Calculated properties

r²SCAN+U+rVV10 predicts that Rb2MoIBr5 [I4mm, tetragonal] has an effective mass of conduction electrons within the a–b plane of 0.92 m₀.
PBEsol+DMFT predicts that CrCo3 [I4/mmm, tetragonal] has a largest screened d-shell local moment in the paramagnetic phase of 0.472 μB, a largest instantaneous d-shell magnetic moment of 2.063 μB and a m*/m_band of 1.641.
DD-RSH-CAM gives H_i in chalcopyrite CuAlS2 a (+1/-1) thermodynamic transition level above the valence band edge of 1.94 eV and a (+1/-1) thermodynamic transition level below the conduction band edge of 2.01 eV.
B3LYP gives U3Si [I4/mcm] a formation enthalpy of -0.31 eV per atom. Experimentally, U3Si (I4/mcm) has a formation enthalpy of -22 kcal/mol, or -0.239 eV/atom (298 K).
r²SCAN+U gives Ca2ZrVO6 [P21/c, monoclinic] a formation enthalpy of -3.29 eV per atom.
r²SCAN+rVV10 with HSE06 band edges gives V_Te in wurtzite ZnTe [P63mc, hexagonal] (defect formation energy minimized over growth conditions) (remark: further charges may be stable) a formation energy ΔE_f with the Fermi level at the center of the bandgap of 2.45 eV.
r2SCAN predicts that CoNi7 [P-6m2, hexagonal] has a ρλ figure of merit along the worst transport axis of 6.51 ×10⁻¹⁶ Ω m² and a degree of spin polarization of the current of 61 %.
r2SCAN predicts that TaPd6Cu3 [P21/m, monoclinic] has a formation enthalpy of -0.24 eV per atom.
OFR2 gives CrPd2Ag [P4/mmm, tetragonal] a cell volume per atom of 14.9 Å³/atom.
rVV10 gives Eu2CuZn [R3m, rhombohedral] (remark: without LO-TO splitting) a maximum zone-center phonon frequency (no LO-TO splitting) of 190 1/cm.
HSE06 predicts that FrPaS3 [Pm-3m, cubic] has a calculated band gap of 2.08 eV.
r2SCAN predicts that FrCs2I3Br6 [C2/m] has a lowest optical-branch frequency at the BZ center (negative for an imaginary mode) of 25.30 1/cm, a relative permittivity ε_r (electronic contribution, averaged over directions) of 3.544 and a n_avg (long-wavelength limit, mean over directions) of 1.883.
r2SCAN gives Ba2Sc2O5 [Pnma, orthorhombic] (for T = 300 K) a cubic anharmonic force as a percentage of the harmonic force at classical thermal displacements of 16, a percentage contribution of four-phonon processes to the scattering of heat-carrying phonons of 9 and a percent of lattice heat conduction due to interband phonon tunneling of 18.
r2SCAN predicts that 6H-Ba3YRu2O9 has a nearest-neighbour Ru–O distance of 1.93 Å, a nearest-neighbour Y–O distance of 2.21 Å and a nearest-neighbour Ba–O distance of 2.85 Å.
r²SCAN+rVV10 with HSE06 band edges predicts that Bi vacancy in Ca2BiF [P21/c] has a (+2/+1) thermodynamic transition level above the valence band edge of 0.44 eV, a (+2/+1) thermodynamic transition level below the conduction band edge of 1.12 eV, a (+1/0) thermodynamic transition level above the valence band edge of 1.30 eV and a donor ionization energy (+1/0) of 0.26 eV.
r²SCAN+rVV10 predicts that MgI2(0001) on an YVO4(100) substrate has an ideal work of separation of 0.243 J/m2, a minimum interfacial distance of 3.28 Å and an interface dipole potential of -0.0595 eV.
PBEsol predicts that NaTlI2 [R3m, rhombohedral] has a lowest optical-branch frequency at the BZ center (negative for an imaginary mode) of 46.21 1/cm, a relative permittivity ε_r (electronic contribution, averaged over directions) of 4.683, a n_avg (long-wavelength limit, mean over directions) of 2.164 and a Δn (n_e − n_o) of 0.109.
r2SCAN predicts that a Sc7Cl12(11-20) slab [R3, rhombohedral] (outermost layer Cl, subsurface Cl and Cl, from the bulk band edges) has a surface electron affinity (EA) of 3.75 eV.
r²SCAN+rVV10 gives UI4Br [P-1, triclinic] an electric field gradient V_zz at Br of 6.15 ×10²¹ V/m², an asymmetry parameter of the electric field gradient at Br of 0.82, an abs(C_Q) for Br of 45.9 MHz and a frequency of the uppermost Br NQR line of 25.4 MHz.
mTASK predicts that MgSn5Te6 [C2/m] has a calculated minimum vertical band gap of 0.663 eV.
r2SCAN predicts that HfVFe4 [F-43m] has a magnetization of 0.91 T and a spin polarization of the density of states at the Fermi level of -38 %.
r²SCAN+rVV10 predicts that an orthorhombic ZnSnN2(1 1 0) slab [Pna21, orthorhombic] has a specific surface energy of 1.78 J/m2.
r2SCAN predicts that Ti4TaZn5 [P4/mmm, tetragonal] has a nearest-neighbour Ti–Zn distance of 2.77 Å and a nearest-neighbour Ta–Zn distance of 2.81 Å.
r²SCAN with HSE06 band edges predicts that V_O in BaTe4O9 [C2/c, monoclinic] (Wyckoff position 8f (0.01, 0.5, 0.06), at the chemical potential limit most favorable to the defect) (remark: further charges may be stable) has a defect formation energy ΔH_D,q (q = +2, E_F = E_V) of -2.40 eV, a defect formation energy ΔH_D,q (q = +1, E_F = E_V) of -0.32 eV and a defect formation energy ΔH_D,q (q = 0, E_F = E_V) of 1.44 eV.